Simulation summary

Formula; Space group; System; Theory; Chemical isomer shift of tin relative to SnO2 or CaSnO3 [mm/s]; Quadrupolar splitting for Sn [mm/s]; tin electric field gradient (Vzz) [×10²¹ V/m²]; Quadrupole asymmetry parameter for tin
SnH3SBr3; No. 26; 119Sn nuclear gamma resonance (NGR) spectrum; r2SCAN+rVV10; 4.01; 0.23; -2.81; 0.10
BaAgZnSn2; I-4m2; 119Sn Mössbauer spectrum; r²SCAN; 1.97; -0.75; 8.76; 0.47